{"compound": "beta-gallium(II) telluride", "system": "point defect H_{i}", "method": "r2SCAN+rVV10 with HSE06 band edges", "transition level above valence band (+1/-1) [eV]": 0.26, "transition level below conduction band (+1/-1) [eV]": 0.64}
{"compound": "CaPd2Si2", "space_group": "I4/mmm", "method": "r2SCAN", "remark": "without LO-TO splitting", "highest zone-center phonon frequency [cm⁻¹]": 374}